{"formula": "BaGeNi2", "sg": "No. 59", "xc": "r2SCAN meta-GGA", "quadrupole coupling size (Ni) [MHz]": 19.2, "highest NQR line (Ni) [MHz]": 9.66, "field gradient Vzz (Ge) [×10²¹ V/m²]": 7.96, "field gradient's asymmetry (Ge)": 0.37, "quadrupole coupling size (Ge) [MHz]": 37.7, "highest NQR line (Ge) [MHz]": 6.22}